DFT results

crystal & symmetry & system & theory & remark & result \\
\hline
LiYF$_{4}$ (112) (scheelite structure)–Re (0001) interface & - & - & r2SCAN+rVV10 with HSE06 band edges & - & electron barrier 4.09 eV \\
Fe7Te2I10 & C2/m & - & r2SCAN+U+rVV10 & the magnetic order is undecided & largest atomic moment 3.64 μB; magnetisation 0.07 T; lead of parallel spins over the best other order -40 meV per magnetic atom \\
Zr$_{2}$Ni (101) on an YCu$_{5}$ (10-10) substrate & - & - & r2SCAN+rVV10 & - & work of separation 3.38 J/m²; shortest distance across 2.46 Å; contact potential -0.75 eV \\
Mn3Ir & P63/mmc & (10-10) surface, ending in 2 Mn over MnIr & DFT-r2SCAN & - & surface energy 1.73 J/m² \\